DFT results

PtPdMg2Sr2Si4 in C222, orthorhombic, biaxially strained by +0.75% in the (100) plane / rVV10 / N(E) within ~0.2 eV of EF 0.334 states/eV per atom / ΔE vs. the undeformed cell 0.987 meV/atom / mean in-plane stress (negative in compression) 1.124 GPa
Cd5OS4 in I-4m2 / hybrid DFT (HSE06) / calculated Eg (direct) 1.74 eV
RhCuSr3O6(001) in C2/c, monoclinic, O-terminated, with SrCu beneath, from the bulk band edges / DFT (r2SCAN) / valence band maximum below the vacuum level 3.7 eV
GaScCu2O4 in C2/c, monoclinic, N_O defect / the study of a defect (r2SCAN, along one configuration coordinate) / acceptor-related photoluminescence bandwidth (room temperature) 0.44 eV / defect Huang-Rhys factor S 7.2
AuPtTaMg in P4/mmm, tetragonal, m/n superlattice, m = 2, n = 2 / TPSS / volume per atom 17 Å3/atom
SrCu2F8 in I422 / r2SCAN shifted to the HSE06 gap / n(0) 1.59 / ion-clamped dielectric constant 2.52 / 589 nm refractive index 1.62 / double refraction at long wavelengths 0.127 / birefringence at 589 nm 0.141 / Abbe value 24
NbCu2KSe4 in Ama2, orthorhombic, Fe_Nb defect / hybrid DFT (HSE06) / (0/-1) CTL above the VBM 0.64 eV / (0/-1) CTL below the CBM 1.57 eV / (-1/-2) CTL above the VBM 1.21 eV / (-1/-2) CTL below the CBM 1.00 eV
TaCo2B2 in C2/m, double counting: fixed, bands: r2scan, kelvin: 600 / r2SCAN+DMFT at 600 K with a fixed double counting / relative DMFT spectral weight of the magnetic ions at the poorer gap edge (taken as 0 for no gap or a gap set by a wide band) 0.00 % / DMFT lasting moment m averaged over the Co sites 0.22 μ_B
TiCrPdO6 in P4_2nm, tetragonal / DFT (r2SCAN) / in-plane (ab) electron effective mass 3.0 m0 / conduction-band effective mass along c 3.8 m0
Ga3GdO6 in C2/m, monoclinic / DFT (PBEsol) / theoretical density 6.152 g/cc / avg. NN distance rNN 1.904 angstrom / lattice constant a 11.13 angstrom / lattice constant b 3.364 angstrom / lattice parameter c 6.998 angstrom / ∠(a, c) of the conventional cell 107.6 °
NASICON-type SrTi4P6O24 / DFT (r2SCAN) / phonon free energy Fph(50 K) 93 meV/atom / phonon free energy Fph(100 K) 91 meV/atom / phonon free energy Fph(200 K) 84 meV/atom / phonon free energy Fph(298 K) 71 meV/atom / phonon free energy Fph(600 K) -1 meV/atom / phonon free energy Fph(1000 K) -148 meV/atom
spinel Mg2GeO4(111)/hexagonal WSe2(0001) heterostructure / r2SCAN+rVV10 with HSE06 band edges / valence band offset (Mg2GeO4 relative to WSe2) -4.52 eV / conduction band offset (Mg2GeO4 relative to WSe2) -0.69 eV
Pt2ZrTiS4Se4 in C2/m / r2SCAN+D3(BJ) (remark: doubtful) / hole conductivity effective mass (directional harmonic mean) 0.258 m0
C16H14N2O in P-1 / r2SCAN+rVV10 / principal EFG component Vzz at the O site -14.5 ×10²¹ V/m² / electric field gradient asymmetry η at the oxygen nucleus 0.20 / magnitude of CQ(O) 8.99 MHz / frequency of the uppermost O NQR line 2.68 MHz
PtPd14Fe in Amm2, orthorhombic / DFT (r2SCAN) / partial DOS of Fe 3d states at EF per eV and Fe atom 0.42 / partial DOS of Pd 4d states at EF per eV and Pd atom 1.03 / partial DOS of Pt 5d states at EF per eV and Pt atom 0.96
monoclinic aluminum niobate, +2% biaxial strain in (001), no Poisson relaxation / revPBE0 / calculated Eg 5.8 eV
CrICl2 in C2/m / r2SCAN+U+rVV10 / average QTAIM atomic volume of Cr 9.9 Å^3 / average QTAIM atomic volume of I 40.6 Å^3 / average QTAIM atomic volume of Cl 27.6 Å^3
CaGaAl2 in Pnma / DFT (r2SCAN) / interband ε2 averaged over 800–2500 nm 24
KCdZn2B2O6F(0001) in P-31c, trigonal, KF-terminated, with Zn beneath, from the bulk band edges / DFT (r2SCAN) / valence band maximum below the vacuum level 5.0 eV
CdTe2 in Pa-3, cubic / r2SCAN+rVV10 / theoretical density 6.62 g/cc / energy relative to the most stable decomposition products 39 meV/atom / cohesive energy per atom 2.42 eV per atom
GaAu3Ba2Ge4 in P-4m2, tetragonal / DFT (r2SCAN) / theoretical density 8.97 g/cc
ordered InAs0.875P0.125(110) in F-43m, cubic, In4As3P-terminated, with In4As4 beneath, from the bulk band edges / r2SCAN+rVV10 / valence band maximum below the vacuum level 5.1 eV
ZnPdMg in Cmcm, orthorhombic / DFT (r2SCAN) / magnitude of CQ(Pd) 66.2 MHz / frequency of the uppermost Pd NQR line 19.1 MHz / principal EFG component Vzz at the Zn site -2.71 ×10²¹ V/m² / electric field gradient asymmetry η at the zinc nucleus 0.23 / magnitude of CQ(Zn) 7.99 MHz / frequency of the uppermost Zn NQR line 2.37 MHz
ordered GeTe0.8Se0.2 in I4/mmm, tetragonal, electrons as charge carriers / HSE06 with spin–orbit coupling / Seebeck coefficient α for a doping density of 1e+18/cm³ at 900 K 112 μV K⁻¹ / Seebeck coefficient α for a doping density of 1e+20/cm³ at 900 K -262 μV K⁻¹ / Seebeck coefficient α for a doping density of 1e+21/cm³ at 900 K -145 μV K⁻¹